First-principles data

Compound; Symmetry; Functional; me* [m_0]
RbNaZnS2; C2/c; LDA; 0.24
LiAlTiSe4; I-4; SCAN; 1.01
CaSiAs2; I-42d; r²SCAN; 0.53
C29H33BNO2P; P1; r2SCAN+rVV10; 4.10